First-principles data

* SnIn2ZnSr in I4mm, No. 107: DFT (r2SCAN) stiffness coefficient c11 63.9 GPa, stiffness coefficient c12 42.0 GPa, stiffness coefficient c13 28.6 GPa, stiffness coefficient c33 90.8 GPa, stiffness coefficient c44 21.0 GPa, stiffness coefficient c66 20.1 GPa